Computed values

Formula, Symmetry, System, Theory, Remark, Result
Ni2Sc2O7, Fd-3m, Mg on Sc's site, r2SCAN with HSE06 band edges, further charges may be stable, transition level above valence band (0/-1) 0.77 eV; transition level below conduction band (0/-1) 1.24 eV
NiCu₆Zn, "P4/mmm, No. 123", -, HSE06 hybrid DFT, -, density of states within about 0.4 eV of the Fermi level 0.254 states/eV per atom